RuTa₅ (C2/m) was studied in r2SCAN meta-GGA, where its B0 equals 225 GPa. Mn₃Mg₂O₈ (P6₃mc) was studied in DFT-LDA, where its maximum site-projected spin moment equals 2.673 μ_B. AgPd₅As₂ (Immm) was studied in r2SCAN meta-GGA, where its interband imaginary permittivity ε″ at 0.5 eV equals 86, its interband imaginary permittivity ε″ at 0.75 eV equals 70, its interband imaginary permittivity ε″ at 1 eV equals 35, its interband imaginary permittivity ε″ at 1.25 eV equals 25, its interband imaginary permittivity ε″ at 1.5 eV equals 24 and its interband imaginary permittivity ε″ at 2 eV equals 15. Positive charge carriers (holes) in PtSrGe₃ (I4mm) was studied in HSE06 with spin–orbit coupling, where its thermoelectric power at 600 K and a carrier density of 1e+18 cm⁻³ equals -6 μV/K, its thermoelectric power at 600 K and a carrier density of 1e+19 cm⁻³ equals -6 μV/K, its thermoelectric power at 600 K and a carrier density of 1e+20 cm⁻³ equals -6 μV/K and its thermoelectric power at 600 K and a carrier density of 1e+21 cm⁻³ equals -5 μV/K. AuCa₃Sr (Cm) was studied in r2SCAN meta-GGA, where its E_form equals -0.37 eV per atom. Within DFT (PBEsol), GaPtU (P6̄2m) is found to have an elastic stiffness constant C13 of 136.1 GPa, an elastic stiffness constant C33 of 247.3 GPa, an elastic stiffness constant C44 of 63.31 GPa, a maximum site-projected spin moment of 1.770 μ_B, a ν_VRH of 0.343 and a longitudinal acoustic velocity (polycrystalline average) of 3.832 km/s. Within PBEsol with spin–orbit coupling, SrPtSi3 (I4mm) is found to have a temperature coefficient of resistance (TCR) at 300 K of 0.39 % per K, a volume resistivity at 77 K of 2.6 micro-ohm cm, a ρ_wire (8 nm, 300 K, best of three axes) of 39 micro-ohm cm, a current-weighted carrier mean free path ℓ (300 K) of 8.4 nm, a Drude momentum relaxation time at 300 K of 11 fs and a Wiedemann–Franz electronic thermal conductivity at 300 K of 33 W/mK. Within HSE06 hybrid DFT, V₂MnSe₄ (C2/m) is found to have a theoretical smallest valence-to-conduction band separation at the same k-point of 1.20 eV. Ni₃Zn₂As (R3̄m) was studied in DFT-LDA (remark: doubtful: the average over energy may be far from the value at the Fermi level itself, and can even change the other way), where its density of states N(E) averaged over approximately EF ± 0.2 eV equals 0.554 states/eV per atom. TaTi₇N₈ (Fm3̄m) (T/K = 600) was studied in r2SCAN meta-GGA (remark: metallic, and in good metals electrons carry most of the heat; by r2SCAN, their part is 35 W/(m K) at 300 K; the lattice part leaves out scattering by electrons, so may be too high), where its lattice contribution to the thermal conductivity equals 8.1 W/mK, its isotopically pure lattice thermal conductivity equals 8.3 W/mK, its lattice thermal conductivity including grain-boundary scattering (100 nm grains) equals 5.7 W/mK, its lattice contribution to the thermal diffusivity equals 2.0 mm²/s, its heat capacity at constant volume (Cv) equals 3.97 MJ/(m³ K) and its heat-capacity-weighted anharmonic linewidth (% of frequency) equals 3.0. A (100) thin film of SnZr₂ (around 8 angstroms thick, outermost tin swapped out for lead) was studied in HSE06 hybrid DFT, where its density of states N(E) averaged over approximately EF ± 0.2 eV equals 0.973 states/eV per atom. Within r2SCAN with HSE06 band edges, a F-on-O substitution (F_O) in Sr₂OCN₂ (R3̄m) (in the growth limit that most favours this defect) (remark: further charges may be stable) is found to have an E_form at the VBM (q = +1) of -2.87 eV and an E_form at the VBM (q = -1) of 6.54 eV. Within r2SCAN with spin–orbit coupling, BeMgSi₂P₄ (I4̄) is found to have a thermopower of the undoped material at 900 K assuming DOS-proportional scattering of -823 μV/K. Co₂NbTi₃ (P4/mmm) was studied in PET-OMat-S (machine-learned potential), where its lowest optical-branch frequency at the BZ center (negative for an imaginary mode) equals 95.13 cm-1. ordered In₀.₅Ga₀.₅S (I4/mcm) was studied in r2SCAN with spin–orbit coupling (remark: The undoped crystal's own electrons and holes change the coefficient by 10 μV/K or more up to 10²⁰ per cm³ at 300 K, up to 10²⁰ at 600 K and up to 10²⁰ at 900 K, and the second set's often at heavier doping and lower temperature too. Those values, of which some even have their sign reversed, hang on the overlap, and on giving electrons and holes the same relaxation time. r2SCAN can close a real gap. HSE06 gives these bands no gap), where its undoped conductivity σ divided by scattering time τ at 300 K equals 9.8 ×10¹⁸ per Ω m s, its undoped conductivity σ divided by scattering time τ at 600 K equals 13 ×10¹⁸ per Ω m s and its undoped conductivity σ divided by scattering time τ at 900 K equals 18 ×10¹⁸ per Ω m s. Within r2SCAN+U, V₃MnO₈ (Cm) is found to have a Mn-projected mean phonon frequency of 258 cm-1, a V-projected mean phonon frequency of 327 cm-1 and an O-projected mean phonon frequency of 421 cm-1.